Calculated properties

According to r²SCAN+rVV10, monoclinic BaTbAgS₃ [C2/m] (remark: 4f moments left out) has a total magnetic moment per formula unit of 0.00 μB.
According to PBE+U, Fe4SiO7 [P3] (remark: another spin order may be lower) has a magnetic moment of 1.00 μB per formula unit.
According to r2SCAN meta-GGA, cubic NiO (remark: not the ground state) has a total magnetic moment of 2.0 μB per formula unit.
According to rev-vdW-DF2, trigonal SrIrRhO₆ [P312] (remark: other calculations of this phase find no net moment) has a total magnetic moment per formula unit of 1.78 μB.
According to r2SCAN meta-GGA, tetragonal Mg₂PtH₂ [I4/mmm] has a net moment per formula unit of 0.00 μB.
According to DFT (PBE), rhombohedral NaMn₄O₈ [R3̄m] (remark: another spin order may be lower) has a net magnetic moment of 11.00 μB per formula unit.
At the r2SCAN meta-GGA level, cubic Mn₃Co₂₀B₆ [Fm3̄m] shows a total spin moment of 37.56 μB per formula unit.
At the HSE06 hybrid DFT level, trigonal TlZn₃RhSe₅ [P3m1] shows a total magnetic moment of 0.00 μB per formula unit.
According to r2SCAN meta-GGA, tetragonal KAgO [I4/mmm] has a total spin moment per formula unit of 0.00 μB.
At the r2SCAN meta-GGA level, orthorhombic BaPtIn₂ [Cmcm] shows a magnetic moment per formula unit of 0.00 μB.
At the DFT (PBE) level, trigonal Co₂NiAl₃ [P3̄m1] shows a total magnetic moment of 1.17 μB per formula unit.
According to r²SCAN+rVV10, MnPt2Se6 [C2/m] has a total magnetic moment per formula unit of 0.00 μB.